HfSe2, sheet, two layers, turned 180°, Se over a deeper Se | PBE+D3(BJ) | binding energy per unit area between the two layers: 0.382 J m⁻²
InSe, doped with 10^17.6 cm⁻³ Zn, grown at 350 °C with anion share 0.75 | VASP (PBEsol with hybrid band edges) (remark: in holes, at the solubility limit) | common logarithm of the doping limit per cubic centimetre: 3.170
MoRu2Al [P4/mmm] | BLYP (remark: doubtful: it includes the strain energy of another functional's geometry) | ΔEf: -0.23 eV per atom
ZrSiC₂ [P3m1] | MACE-MPA-0 (machine-learned potential) (remark: without LO-TO splitting) | highest-frequency Γ mode without LO–TO splitting: 650 cm-1
Ca₄AsCl₅ [P3̄m1] | r²SCAN | ΔEf: -2.43 eV per atom
YAcNb₂O₈ [C2] | HSE06 | calculated Eg^dir: 5.40 eV
1T-CrTe2 [P-3m1], sheet, 3 layers | rVV10 | energy of cleavage: 0.62 J m⁻²
TaNbSi2 [Fm-3m] | WC | N(E) within ~0.2 eV of EF: 0.758 states/eV per atom | Fermi velocity averaged over the Fermi surface: 4.842 10⁵ m/s
ThHSe [P4/nmm] | r²SCAN+rVV10 | average volume per atom: 18.1 Å³/atom
ScBiSSeTe, neutral selenium antisite on the sulfur site (next to 2 Bi and 4 Sc) in a sheet, 20-atom cell, from the pure elements | LDA | formation enthalpy: 0.39 eV
YTiGe [P4/nmm] | r²SCAN | current spin polarization P (majority minus minority): -15 % | smallest principal plasma frequency: 1.73 eV | largest plasma energy ħω_p along any direction: 3.22 eV | resistivity–MFP product: 26.9 10⁻¹⁶ Ω m² | ρλ product along the best axis: 20.8 10⁻¹⁶ Ω m² | ρ × λ (worst-case axis): 64.2 10⁻¹⁶ Ω m²
A15 V₃Au | r²SCAN | volumetric mass density: 9.97 g/cm^3 | energy above the convex hull of competing phases: -27 meV/atom | cohesive energy per atom: 4.48 eV per atom | electronic density of states at the Fermi level N(EF): 1.23 per eV per atom